DFT results

r²SCAN+rVV10 with HSE06 band edges gives Te on Cd's site in Cd4Te3Se (P-43m) an E_ZPL (electron capture, initial charge +1) of 1.05 eV, an E_rel (e⁻ capture at q = +1) of 0.53 eV, a mean phonon energy of the q → q − 1 electron-capture transition with q = +1 of 12 meV, a lower bound on the Huang–Rhys factor S for electron capture in charge state +1 of 42.8, a configuration-coordinate crossing-point barrier for electron capture by the +1 charge state of 0.13 eV and a vertical emission energy for radiative electron capture by the +1 state of 0.52 eV.
r2SCAN predicts that Ba3In2TeO9 (P-3m1) has an elastic stiffness constant C11 of 231 GPa, an elastic stiffness constant C12 of 84.3 GPa, an elastic stiffness constant C13 of 78.4 GPa, an elastic stiffness constant C33 of 248 GPa, an elastic stiffness constant C44 of 72.2 GPa and an elastic stiffness constant C14 of 5.4 GPa.